Crystal & Space group & Method & Result \\
\hline
Ca2MgRh5Si2 & P4/mbm & r²SCAN & unscreened Drude plasma energy 3.48 eV; smallest principal Drude plasma energy ħω_p 2.87 eV; lowest-energy plasmon 12.93 eV; plasmonic quality factor −ε1/ε2 at 633 nm 0.27; opaque-surface solar absorptance α_sol 43 %; daylight transmittance of a 10 nm film 30 % \\
Pd2Hf & Cmcm & r²SCAN & unscreened Drude plasma energy 3.81 eV; smallest principal Drude plasma energy ħω_p 2.16 eV; lowest-energy plasmon 11.29 eV; opaque-surface solar absorptance α_sol 50 %; daylight transmittance of a 10 nm film 27 %; width of the energy range where the principal components of Re ε differ in sign 0.00 eV \\
AuPd6Te & Fm-3m & r²SCAN & unscreened Drude plasma energy 3.58 eV; lowest-energy plasmon 21.57 eV; plasmonic quality factor −ε1/ε2 at 633 nm 0.26; opaque-surface solar absorptance α_sol 37 %; daylight transmittance of a 10 nm film 22 %; avg. Im ε_inter for λ from 800 to 2500 nm 52 \\
CrSi & P213 & r²SCAN & unscreened Drude plasma energy 2.03 eV; lowest-energy plasmon 21.47 eV; opaque-surface solar absorptance α_sol 49 %; daylight transmittance of a 10 nm film 23 %; avg. Im ε_inter for λ from 800 to 2500 nm 29 \\
Mg6PtBi2 & P-62m & r²SCAN & unscreened Drude plasma energy 4.28 eV; smallest principal Drude plasma energy ħω_p 3.70 eV; lowest-energy plasmon 12.77 eV; opaque-surface solar absorptance α_sol 46 %; daylight transmittance of a 10 nm film 18 %; width of the energy range where the principal components of Re ε differ in sign 0.00 eV \\
ordered Ba0.5Sr0.5Al & Amm2 & r²SCAN & unscreened Drude plasma energy 2.54 eV; smallest principal Drude plasma energy ħω_p 1.69 eV; lowest-energy plasmon 9.51 eV; opaque-surface solar absorptance α_sol 53 %; daylight transmittance of a 10 nm film 40 %; width of the energy range where the principal components of Re ε differ in sign 0.00 eV \\
Pd2Rh3Mo3 & Immm & r²SCAN & unscreened Drude plasma energy 5.20 eV; smallest principal Drude plasma energy ħω_p 3.86 eV; lowest-energy plasmon 9.86 eV; plasmonic quality factor −ε1/ε2 at 633 nm 0.16; opaque-surface solar absorptance α_sol 29 %; daylight transmittance of a 10 nm film 8 % \\
Mn2Rh6B & Fm-3m & r²SCAN & unscreened Drude plasma energy 4.06 eV; plasmonic quality factor −ε1/ε2 at 633 nm 0.56; opaque-surface solar absorptance α_sol 29 %; daylight transmittance of a 10 nm film 22 %; avg. Im ε_inter for λ from 800 to 2500 nm 69 \\
Al2Ag2Y & I4/mmm & r²SCAN & unscreened Drude plasma energy 5.96 eV; smallest principal Drude plasma energy ħω_p 5.54 eV; lowest-energy plasmon 12.32 eV; plasmonic quality factor −ε1/ε2 at 633 nm 0.94; opaque-surface solar absorptance α_sol 34 %; daylight transmittance of a 10 nm film 48 % \\
AuAgMg2 & P4/mmm & r²SCAN & unscreened Drude plasma energy 8.28 eV; smallest principal Drude plasma energy ħω_p 8.09 eV; lowest-energy plasmon 7.95 eV; plasmonic quality factor −ε1/ε2 at 633 nm 1.1; opaque-surface solar absorptance α_sol 16 %; daylight transmittance of a 10 nm film 22 % \\
BaNiGe & Pnma & r²SCAN & unscreened Drude plasma energy 1.87 eV; smallest principal Drude plasma energy ħω_p 1.34 eV; lowest-energy plasmon 10.64 eV; opaque-surface solar absorptance α_sol 52 %; daylight transmittance of a 10 nm film 44 %; width of the energy range where the principal components of Re ε differ in sign 0.00 eV \\
MgRu4Sn6 & I-42m & r²SCAN & unscreened Drude plasma energy 1.39 eV; smallest principal Drude plasma energy ħω_p 1.17 eV; lowest-energy plasmon 16.03 eV; opaque-surface solar absorptance α_sol 55 %; daylight transmittance of a 10 nm film 31 %; width of the energy range where the principal components of Re ε differ in sign 0.00 eV \\
ZnZrSi & Pnma & r²SCAN & unscreened Drude plasma energy 2.56 eV; smallest principal Drude plasma energy ħω_p 2.40 eV; lowest-energy plasmon 17.16 eV; opaque-surface solar absorptance α_sol 45 %; daylight transmittance of a 10 nm film 23 %; width of the energy range where the principal components of Re ε differ in sign 0.00 eV \\
MgZn6Ga8 & R-3 & r²SCAN & unscreened Drude plasma energy 6.60 eV; smallest principal Drude plasma energy ħω_p 6.27 eV; lowest-energy plasmon 12.98 eV; plasmonic quality factor −ε1/ε2 at 633 nm 1.4; opaque-surface solar absorptance α_sol 15 %; daylight transmittance of a 10 nm film 11 % \\
ZnPt4Y2Ge3 & P-4m2 & r²SCAN & unscreened Drude plasma energy 4.47 eV; smallest principal Drude plasma energy ħω_p 3.29 eV; lowest-energy plasmon 15.28 eV; plasmonic quality factor −ε1/ε2 at 633 nm 0.37; opaque-surface solar absorptance α_sol 42 %; daylight transmittance of a 10 nm film 41 % \\
Y5Pd4Ge6 & Immm & r²SCAN & unscreened Drude plasma energy 2.25 eV; smallest principal Drude plasma energy ħω_p 1.60 eV; lowest-energy plasmon 15.29 eV; opaque-surface solar absorptance α_sol 52 %; daylight transmittance of a 10 nm film 25 %; width of the energy range where the principal components of Re ε differ in sign 0.00 eV \\
Au2Ba2Sb & C2/m & r2SCAN+rVV10 & unscreened Drude plasma energy 1.81 eV; smallest principal Drude plasma energy ħω_p 1.14 eV; lowest-energy plasmon 10.40 eV; opaque-surface solar absorptance α_sol 59 %; daylight transmittance of a 10 nm film 35 %; width of the energy range where the principal components of Re ε differ in sign 0.00 eV \\
RhMoNb14 & P4/mmm & r²SCAN & unscreened Drude plasma energy 6.78 eV; smallest principal Drude plasma energy ħω_p 6.73 eV; lowest-energy plasmon 10.68 eV; plasmonic quality factor −ε1/ε2 at 633 nm 0.29; opaque-surface solar absorptance α_sol 31 %; daylight transmittance of a 10 nm film 17 % \\
Hf3Rh4Al & P4/mmm & r²SCAN & unscreened Drude plasma energy 4.89 eV; smallest principal Drude plasma energy ħω_p 2.93 eV; lowest-energy plasmon 13.15 eV; opaque-surface solar absorptance α_sol 46 %; daylight transmittance of a 10 nm film 42 %; width of the energy range where the principal components of Re ε differ in sign 0.00 eV \\
GaZr4Si & P4/mcc & r²SCAN & unscreened Drude plasma energy 3.64 eV; smallest principal Drude plasma energy ħω_p 3.24 eV; lowest-energy plasmon 17.09 eV; opaque-surface solar absorptance α_sol 44 %; daylight transmittance of a 10 nm film 26 %; width of the energy range where the principal components of Re ε differ in sign 0.00 eV \\
HfTiZnAl & P4mm & r²SCAN & unscreened Drude plasma energy 3.90 eV; smallest principal Drude plasma energy ħω_p 2.89 eV; lowest-energy plasmon 16.36 eV; plasmonic quality factor −ε1/ε2 at 633 nm 0.00; opaque-surface solar absorptance α_sol 41 %; daylight transmittance of a 10 nm film 24 % \\
Hf2RuAl3 & R-3m & r²SCAN & unscreened Drude plasma energy 4.03 eV; smallest principal Drude plasma energy ħω_p 3.84 eV; lowest-energy plasmon 18.14 eV; plasmonic quality factor −ε1/ε2 at 633 nm 0.20; opaque-surface solar absorptance α_sol 40 %; daylight transmittance of a 10 nm film 27 % \\
ZnCu3Ti8 & P4/mmm & r²SCAN & unscreened Drude plasma energy 2.84 eV; smallest principal Drude plasma energy ħω_p 2.10 eV; lowest-energy plasmon 15.53 eV; plasmonic quality factor −ε1/ε2 at 633 nm 0.00; opaque-surface solar absorptance α_sol 41 %; daylight transmittance of a 10 nm film 17 % \\
AlZnB & P-3m1 & r²SCAN & unscreened Drude plasma energy 7.64 eV; smallest principal Drude plasma energy ħω_p 5.27 eV; lowest-energy plasmon 5.51 eV; plasmonic quality factor −ε1/ε2 at 633 nm 0.91; opaque-surface solar absorptance α_sol 23 %; daylight transmittance of a 10 nm film 15 % \\
Sr6Mg5In & Cmmm & r²SCAN & unscreened Drude plasma energy 3.32 eV; smallest principal Drude plasma energy ħω_p 3.24 eV; lowest-energy plasmon 9.44 eV; plasmonic quality factor −ε1/ε2 at 633 nm 0.48; opaque-surface solar absorptance α_sol 35 %; daylight transmittance of a 10 nm film 38 % \\
Zn3Ag2Sr & P6/mmm & r²SCAN & unscreened Drude plasma energy 6.61 eV; smallest principal Drude plasma energy ħω_p 6.21 eV; lowest-energy plasmon 9.16 eV; plasmonic quality factor −ε1/ε2 at 633 nm 1.1; opaque-surface solar absorptance α_sol 23 %; daylight transmittance of a 10 nm film 36 % \\
ZnBa2Si & P2_1/m & r²SCAN & unscreened Drude plasma energy 1.13 eV; smallest principal Drude plasma energy ħω_p 0.96 eV; lowest-energy plasmon 9.65 eV; opaque-surface solar absorptance α_sol 57 %; daylight transmittance of a 10 nm film 37 %; width of the energy range where the principal components of Re ε differ in sign 0.00 eV \\
BiInAg & Immm & r2SCAN+rVV10 & unscreened Drude plasma energy 6.79 eV; smallest principal Drude plasma energy ħω_p 5.85 eV; lowest-energy plasmon 10.79 eV; plasmonic quality factor −ε1/ε2 at 633 nm 0.91; opaque-surface solar absorptance α_sol 23 %; daylight transmittance of a 10 nm film 16 % \\
Rh2Y2Ge & C2/c & r²SCAN & unscreened Drude plasma energy 3.02 eV; smallest principal Drude plasma energy ħω_p 2.19 eV; lowest-energy plasmon 13.95 eV; opaque-surface solar absorptance α_sol 45 %; daylight transmittance of a 10 nm film 28 %; width of the energy range where the principal components of Re ε differ in sign 0.00 eV \\
Bi3CuBa & Pmn2_1 & r2SCAN+rVV10 & unscreened Drude plasma energy 3.80 eV; smallest principal Drude plasma energy ħω_p 3.38 eV; lowest-energy plasmon 11.00 eV; plasmonic quality factor −ε1/ε2 at 633 nm 0.39; opaque-surface solar absorptance α_sol 38 %; daylight transmittance of a 10 nm film 29 % \\
Pb2LiBr6 & Pnnm & r2SCAN+rVV10 & unscreened Drude plasma energy 1.36 eV; smallest principal Drude plasma energy ħω_p 1.07 eV; lowest-energy plasmon 0.74 eV; energy width of the transparent range above the plasmon 0.00 eV; opaque-surface solar absorptance α_sol 85 %; daylight transmittance of a 10 nm film 84 % \\
Ni7SiAs2P2 & I4/mmm & r²SCAN & unscreened Drude plasma energy 4.35 eV; smallest principal Drude plasma energy ħω_p 1.15 eV; lowest-energy plasmon 19.99 eV; plasmonic quality factor −ε1/ε2 at 633 nm 0.42; opaque-surface solar absorptance α_sol 34 %; daylight transmittance of a 10 nm film 19 % \\